DFT results

MgNi3Si2 (Imm2) by r2SCAN → ρ(300 K) for 8 nm × 8 nm wire from r2SCAN 44.9 μΩ-cm